First-principles data

Compound	Space group	Case	Method	Result
Cu1.083Ag1.917PSe4	Pmn2_1	configurationally random alloy	HSE06	E_c(k ≈ (0, 0, 0.37)) − E_VBM 1.65 eV
Hf(S1−xSex)2 (x = 0.2595)	P-3m1	configurationally random alloy	HSE06	M-point conduction band edge relative to the VBM 1.77 eV; E_c(k ≈ (0, 0.29, 0.26)) − E_VBM 2.00 eV